Calculated properties

Crystal	Functional	Total magnetic moment [μB/formula unit]
aragonite-type SrCO3	HSE06+D3	0.00